RbFeSiO4 (P63) | GGA-PBE | unit cell volume (Z = 2) 234.1 Å³
orthorhombic NaCuSn2 (No. 63) | r²SCAN | cell volume V 381.0 Å³ | number of formula units Z 4 | volume per atom 23.81 Å³
orthorhombic RuC2 (No. 59) | GGA-PBEsol | cell volume V (6 atoms) 55.47 Å³ | volume per atom 9.246 Å³
trigonal CsK2Br3 (No. 164) | WC | unit cell volume 233.2 Å³ | number of atoms in the cell 6 | volume per atom 38.87 Å³
orthorhombic BaI2 (No. 64) | GGA-PBE | cell volume V 720.2 Å³ | number of formula units Z 4
monoclinic Sr2SnS3 (No. 15) | r2SCAN+rVV10 | cell volume V 640.3 Å³ | number of atoms in the cell 24
triclinic Ti8SnSi7 (No. 2) | r²SCAN | conventional cell volume 493.4 Å³ | number of formula units Z 2
trigonal SnGe2SeTe2 (No. 156) | PET-OMAD-S (machine-learned potential) | unit cell volume 157.6 Å³ | number of formula units Z 1
orthorhombic Ba2NpS4 (No. 55) | r2SCAN+rVV10 | unit cell volume 409.6 Å³ | number of formula units Z 2
tetragonal Li2Au2In (No. 92) | r²SCAN | conventional cell volume (Z = 4) 329.2 Å³
Ca3N2 (C2/m) | HSE | volume of the unit cell (30 atoms) 515.2 Å³ | volume per atom 17.17 Å³
σ-Ni2P2O7 | r2SCAN+U | volume of the conventional unit cell 228.8 Å³ | number of formula units Z 2
CrB-type YCo (Cmcm) | r2SCAN+rVV10 | conventional cell volume (8 atoms) 164.9 Å³
trigonal WTi3Se5Te3 (No. 156) | rVV10 | volume of the conventional unit cell 291.9 Å³ | number of formula units Z 1
orthorhombic Ti2MoN3 (No. 71) | GGA-PBEsol | unit cell volume 113.4 Å³ | number of formula units Z 2 | volume per atom 9.453 Å³
cubic AuGe2 (No. 225) | PET-MAD-S 1.6 (machine-learned potential) | volume of the conventional unit cell 245.7 Å³ | number of atoms in the cell 12
tetragonal AgFeBr4 (No. 112) | r2SCAN+U+rVV10 | volume of the unit cell (Z = 2) 375.8 Å³
Na2ZnSiS4 (I-4) | GGA-PBEsol | conventional cell volume 347.3 Å³ | number of formula units Z 2
monoclinic ordered Zr11Ta0.5Nb0.5O12N8 (No. 6) | r2SCANh | conventional cell volume (64 atoms) 903.7 Å³ | volume per atom 14.12 Å³
Li5Rh6Ni2C4 (Cmmm) | GGA-PBE | cell volume V 373.7 Å³ | number of atoms in the cell 34
orthorhombic TiV3 (No. 65) | r²SCAN | volume of the conventional unit cell 116.0 Å³ | number of atoms in the cell 8
orthorhombic HgBi2 (No. 69) | GGA-PBEsol | unit cell volume (Z = 8) 706.2 Å³ | volume per atom 29.42 Å³
cubic Li3In4Ge4 (No. 215) | r²SCAN | unit cell volume 246.8 Å³ | number of atoms in the cell 11 | volume per atom 22.44 Å³
graphite (C) (P63/mmc) | optB88-vdW | volume of the unit cell (4 atoms) 35.28 Å³